First-principles data

| formula | space group | functional | result |
|---|---|---|---|
| Ca1 O1 Sn1 Sr2 | P4/mmm, No. 123 | DFT (LDA) | unit cell volume (5 atoms) 119.6 Å³; volume per atom 23.91 Å³ |
| wolframite InTaO4 | - | DFT-PBEsol | cell volume 145.3 Å³; number of atoms in the cell 12 |
| HgReCl6 | P312 | r²SCAN+rVV10 | unit-cell volume 211.4 Å³; number of atoms in the cell 8 |
| Br5 Cs1 Mn1 Rb2 | I4/mcm, No. 140 | r²SCAN+U+rVV10 | volume of the conventional unit cell (Z = 4) 1278 Å³; volume per atom 35.50 Å³ |
| Ag2CrGaF8 | Cmmm | DFT-HSE06 | unit cell volume 353.1 Å³; number of formula units Z 2 |
| NbCo2Ni | P4/mmm | DFT-r2SCAN | cell volume 47.52 Å³; number of atoms in the cell 4; volume per atom 11.88 Å³ |
| F4 Fe1 Pd1 | P-3, No. 147 | r²SCAN+U | cell volume (18 atoms) 260.3 Å³ |
| Al1 Li1 Te2 | R-3m, No. 166 | SevenNet-l3i5 (machine-learned potential) | unit cell volume (hexagonal axes, 12 atoms) 299.1 Å³ |
| Hf3Se2S3Te | P1 | r²SCAN+D3(BJ) | unit-cell volume (Z = 1) 226.5 Å³ |
| Au5 Cs7 O2 | Immm, No. 71 | r²SCAN+rVV10 | cell volume (28 atoms) 954.8 Å³ |
| C3 V4 | Pm-3m, No. 221 | DFT-r2SCAN | cell volume (Z = 1) 69.16 Å³; volume per atom 9.880 Å³ |
| Ag1 Ba1 Cu4 | Cmmm, No. 65 | DFT-r2SCAN | unit cell volume (12 atoms) 213.7 Å³ |
| Co1 Ge1 La1 | P4/nmm, No. 129 | DFT (LDA) | unit cell volume (Z = 2) 115.3 Å³ |
| F6 Ga1 Ta1 | Fm-3m, No. 225 | PBE0 | cell volume 765.8 Å³; number of atoms in the cell 32 |
| B2 Si1 Ti3 | P6_3/mmc, No. 194 | DFT-PBE | cell volume (Z = 2) 158.0 Å³; volume per atom 13.17 Å³ |
| Na1 S7 Si1 Y3 | P6_3, No. 173 | DFT-r2SCAN | unit cell volume (24 atoms) 491.8 Å³; volume per atom 20.49 Å³ |